{"compound": "Y₈Pd₂Cu", "space_group": "C2/m, no. 12", "method": "DFT-r2SCAN", "convex hull distance ΔE_hull [meV atom⁻¹]": 60, "cohesive energy [eV/atom]": 4.43, "D(E_F) [per eV per atom]": 0.98, "unrenormalised electronic heat capacity coefficient [mJ/(mol K²)]": 25.4, "density ρ [g/cm³]": 5.61}